Crystal  Symmetry  Theory  Result
fluorite-type magnesium fluoride  No. 225  DFT (PBE)  volume of the conventional unit cell (Z = 4) 126.3 Å³
Al2MnNi  No. 123  r2SCAN meta-GGA  volume of the conventional unit cell (4 atoms) 50.76 Å³
Nb4Ni3  No. 191  r2SCAN meta-GGA  volume of the conventional unit cell (7 atoms) 102.2 Å³
NbRu6Ti5  No. 71  DFT (PBEsol)  volume of the conventional unit cell (24 atoms) 344.6 Å³
CuNi2Ta  No. 119  SevenNet-l3i5 (machine-learned potential)  volume of the conventional unit cell (Z = 2) 102.0 Å³; volume per atom 12.75 Å³
LaNi2PN  Cmcm  HISS+SOC  volume of the conventional unit cell (20 atoms) 270.1 Å³; volume per atom 13.51 Å³
Mg6O12SeTe  No. 148  DFT (PBEsol)  volume of the conventional unit cell (hexagonal axes, Z = 3) 644.1 Å³
Cu2O5S2Sc2Sr3  No. 139  HSEsol  volume of the conventional unit cell 417.2 Å³; number of formula units Z 2
ErHoK2Te4  No. 10  r²SCAN+rVV10  volume of the conventional unit cell 274.9 Å³; number of atoms in the cell 8
AuPaTe3Tl  No. 11  r²SCAN+rVV10  volume of the conventional unit cell 393.7 Å³; number of formula units Z 2; volume per atom 32.81 Å³
AuI4K5  No. 139  r2SCAN meta-GGA  volume of the conventional unit cell (Z = 2) 866.2 Å³
B2SiTi3  No. 194  DFT (PBEsol)  volume of the conventional unit cell 154.3 Å³; number of formula units Z 2; volume per atom 12.86 Å³